First-principles data

compound & space group & method & remark & most imaginary phonon frequency [cm-1] & highest phonon frequency [cm-1] & highest longitudinal phonon frequency at gamma [cm-1] \\
\hline
YAg$_{2}$ScSe$_{4}$ & No. 10 & DFT (r2SCAN) & has imaginary modes & -13 & 254 & 254 \\